Task: estimate the r²SCAN result for Ca2RhPtZn [Imm2].
Answer: Re(ε) at 633 nm -0.48 and imaginary part of the dielectric function at 633 nm 13

Q: What does PET-MAD-S 1.6 (machine-learned potential) give for Cr2GaC MAX phase [P63/mmc] (-2% biaxial strain in the (0001) plane)?
A: The V/N is 10.6 Å3/atom.

Q: What does r2SCAN+SOC give for La_Y (site 1 of 2) in orthorhombic C3 Mo1 Y3 [Cmcm, No. 63] (16.7% La doping)?
A: The mean density of states in a window of roughly ±0.4 eV centred on EF is 0.374 states/eV per atom.

Task: estimate the PBEsol result for rhombohedral Mg1 Sc2 Se1 [R-3m, No. 166].
Answer: V/N 22.3 Å3/atom

Q: What does r2SCAN+U give for Ca2CrSbO6 [P21/c]?
A: The rms displacement of Ca along the a axis at 298 K is 0.076 angstrom, the rms displacement of Ca along the b axis at 298 K is 0.076 angstrom, the root mean square atomic displacement (Ca, ∥ c, 298 K) is 0.078 angstrom, the rms displacement of Cr along the a axis at 298 K is 0.054 angstrom, the rms displacement of Cr along the b axis at 298 K is 0.054 angstrom and the root mean square atomic displacement (Cr, ∥ c, 298 K) is 0.053 angstrom.

Task: estimate the r²SCAN result for rhombohedral Au1 C1 Nb2 [R-3m, No. 166].
Answer: computed electronic band gap 0.00 eV

Task: estimate the r²SCAN result for rhombohedral ZnSe (zinc monoselenide) [R3m, No. 160] (remark: signs depend on the cell's orientation).
Answer: second-order NLO tensor element d33 25.1 pm/V, second-order NLO tensor element d31 -10.5 pm/V and second-order NLO tensor element d22 3.68 pm/V

Q: What does r²SCAN give for VMnPtGa [F-43m]?
A: The V 3d partial density of states at the Fermi level per eV per V atom is 0.47, the Mn 3d partial density of states at the Fermi level per eV per Mn atom is 0.24, the Pt 5d partial density of states at the Fermi level per eV per Pt atom is 0.15, the Ga 4s partial density of states at the Fermi level per eV per Ga atom is 0.033 and the Ga 4p partial density of states at the Fermi level per eV per Ga atom is 0.27.

Q: What does r²SCAN give for the (010) surface of Zr3S [Cmcm] (ending in S over 2 Zr)?
A: The direction-averaged surface stress (tensile positive) is 3.6 N/m.

Task: estimate the PBEsol+DMFT result for Zr4TiZn [P4/mmm].
Answer: largest persistent d-electron local moment in the paramagnet 0.242 μ_B, max. instantaneous d moment 1.667 μ_B and effective mass enhancement 1.058

Task: estimate the r²SCAN result for tetragonal Ag1 Ca3 Sn12 [P4/mmm, No. 123].
Answer: electric field gradient Vzz at Ag -0.40 ×10²¹ V/m² and Ag quadrupolar asymmetry parameter ηQ 0.00

Q: What does PBEsol give for trigonal Ac1 Bi2 K1 Li2 [P-3m1, No. 164]?
A: The hole conductivity effective mass (directional harmonic mean) is 0.181 m0.